Formula  Symmetry  Theory  Result
MgNbH4  No. 123  r²SCAN  unit cell volume (6 atoms) 48.42 Å³; volume per atom 8.070 Å³
AgSbSe2  P-3m1  HSEsol  unit cell volume 93.28 Å³; number of formula units Z 1